First-principles data

compound, space group, functional, result
YNi2In4, Pnma, DFT-r2SCAN, mean Bader basin volume (Y) 16.4 Å³; mean Bader basin volume (Ni) 16.9 Å³; mean Bader basin volume (In) 21.7 Å³
C19H12BrN3O2, P-1, r²SCAN+rVV10, mean Bader basin volume (C) 10.2 Å³; mean Bader basin volume (H) 6.3 Å³; mean Bader basin volume (O) 16.4 Å³; mean Bader basin volume (N) 11.6 Å³; mean Bader basin volume (Br) 38.9 Å³
Zr₆GeTe₂, "P-62m, no. 189", DFT-r2SCAN, mean Bader basin volume (Zr) 18.4 Å³; mean Bader basin volume (Ge) 24.2 Å³; mean Bader basin volume (Te) 30.6 Å³
Y₇C₂Sb₃, "Cmmm, no. 65", DFT-r2SCAN, mean Bader basin volume (Y) 17.4 Å³; mean Bader basin volume (C) 18.5 Å³; mean Bader basin volume (Sb) 43.6 Å³
C4H4N8, P21/c, r²SCAN+rVV10, mean Bader basin volume (C) 8.0 Å³; mean Bader basin volume (H) 5.1 Å³; mean Bader basin volume (N) 13.1 Å³
LaMn₃Rh₄O₁₂, "Im-3, no. 204", r²SCAN+U, mean Bader basin volume (La) 16.4 Å³; mean Bader basin volume (Mn) 9.0 Å³; mean Bader basin volume (Rh) 11.3 Å³; mean Bader basin volume (O) 10.4 Å³
C₁₄H₁₈Cl₂N₂O₂, "P-1, no. 2", r²SCAN+rVV10, mean Bader basin volume (C) 8.4 Å³; mean Bader basin volume (H) 5.7 Å³; mean Bader basin volume (O) 17.2 Å³; mean Bader basin volume (N) 13.6 Å³; mean Bader basin volume (Cl) 30.1 Å³
SrHgZnF₆, "P-31c, no. 163", DFT-r2SCAN, mean Bader basin volume (Sr) 17.9 Å³; mean Bader basin volume (Hg) 18.9 Å³; mean Bader basin volume (Zn) 8.5 Å³; mean Bader basin volume (F) 16.0 Å³
BaZn₁₁Al, "C2/m, no. 12", DFT-r2SCAN, mean Bader basin volume (Ba) 24.3 Å³; mean Bader basin volume (Zn) 16.4 Å³; mean Bader basin volume (Al) 12.9 Å³
BiNpCl₂F₆, "Pmmn, no. 59", r²SCAN+rVV10, mean Bader basin volume (Bi) 20.6 Å³; mean Bader basin volume (Np) 15.1 Å³; mean Bader basin volume (Cl) 30.6 Å³; mean Bader basin volume (F) 15.2 Å³
Cu₂CoF₆, "C2/m, no. 12", r²SCAN+U, mean Bader basin volume (Cu) 9.2 Å³; mean Bader basin volume (Co) 10.1 Å³; mean Bader basin volume (F) 13.3 Å³
PuS2Br2, C2/m, r²SCAN+rVV10, mean Bader basin volume (Pu) 18.5 Å³; mean Bader basin volume (S) 27.6 Å³; mean Bader basin volume (Br) 35.5 Å³